Simulation summary

Q: What does r²SCAN give for a statistically disordered mixed crystal of Ge<sub>0.755</sub>Si<sub>0.245</sub> in #227?
A: The average Si–Si nearest-neighbor distance is 2.37 Å, the mean first-shell distance R for Si–Ge pairs is 2.41 Å and the average Ge–Ge nearest-neighbor distance is 2.45 Å.